DFT-r2SCAN gives Ag3Cl2F4 (C2/m, no. 12) a cell volume V (Z = 2) of 328.3 Å³.
DFT-HSE06 gives Cd5SSe3Te (R3m, no. 160) a unit-cell volume (hexagonal axes) of 883.5 Å³, a number of formula units Z of 3 and a volume per atom of 29.45 Å³.
DFT-HSE06 gives Ru2V2Ti2ScZr (P-4m2, no. 115) a volume of the conventional unit cell (Z = 1) of 131.7 Å³.
DFT-r2SCAN predicts that Zr2TcCu (Fm-3m) has a cell volume (Z = 4) of 280.8 Å³ and a volume per atom of 17.55 Å³.
DFT-HSE06 predicts that Ag2RaSiSe4 (I222, no. 23) has a unit cell volume of 440.7 Å³ and a number of formula units Z of 2.
DFT-PBEsol gives rock salt InN (Fm-3m, no. 225) a unit cell volume (8 atoms) of 100.6 Å³.
r2SCAN+rVV10 predicts that Ho5O5Br3Cl2 (R-3m, no. 166) has a conventional cell volume (hexagonal axes) of 1774 Å³ and a number of atoms in the cell of 90.
r2SCAN+rVV10 gives PtNiTe2 (R3m, no. 160) a unit cell volume (hexagonal axes, Z = 3) of 256.2 Å³.
r2SCAN+U+rVV10 gives Mn2F7 (P-1) a unit cell volume of 236.9 Å³ and a number of atoms in the cell of 18.
DFT-PBE predicts that Cr2NaKF6 (P21, no. 4) has a unit cell volume of 297.0 Å³ and a number of formula units Z of 2.
r2SCAN+rVV10 gives Cs3Ra2SbBr4 (R-3m) a unit cell volume (hexagonal axes, Z = 3) of 1393 Å³.
BEEF-vdW predicts that NbRuMo2 (Imm2) has a unit-cell volume of 127.8 Å³ and a number of atoms in the cell of 8.
r2SCAN+U predicts that MoVSr2O6 (Pmmm, no. 47) has a cell volume of 244.8 Å³ and a number of formula units Z of 2.
DFT-PBEsol gives Hg2Cd3MgSe6 (P3m1, no. 156) a cell volume V of 336.8 Å³, a number of atoms in the cell of 12 and a volume per atom of 28.06 Å³.
r2SCAN+D4 gives CH4O2Se (P21) a cell volume V (16 atoms) of 174.9 Å³ and a volume per atom of 10.93 Å³.
rigid-ion Morse (force field) gives ordered Mg0.5Zn0.5O (Pmc21, no. 26) a volume of the unit cell of 94.80 Å³ and a number of atoms in the cell of 8.
DFT-r2SCAN gives NaNdC2O6 (Pmc21, no. 26) a cell volume V of 230.0 Å³ and a number of atoms in the cell of 20.
DFT-r2SCAN predicts that ZrTbSe2 (R-3m, no. 166) has a unit cell volume (hexagonal axes, 12 atoms) of 267.2 Å³.
DFT-PBE gives SnRuBa2O6 (Fm-3m, no. 225) a cell volume V of 563.2 Å³, a number of formula units Z of 4 and a volume per atom of 14.08 Å³.
DFT-r2SCAN gives ordered Cd0.6Zn0.4Te (R3m, no. 160) a volume of the conventional unit cell (hexagonal axes, 30 atoms) of 975.6 Å³ and a volume per atom of 32.52 Å³.
DFT (LDA) gives RuZr6Si2 (P-62m, no. 189) a cell volume (9 atoms) of 168.6 Å³.
DFT-r2SCAN gives In5Au2Sc4 (P2/m, no. 10) a volume of the conventional unit cell (Z = 1) of 241.0 Å³.
DFT-HSE06 gives Cd2PAt (I-42d, no. 122) a volume of the conventional unit cell (16 atoms) of 537.8 Å³ and a volume per atom of 33.61 Å³.
PET-OMat-S (machine-learned potential) predicts that Ti4CoAg3 (P4/mmm) has a unit cell volume (Z = 1) of 129.6 Å³.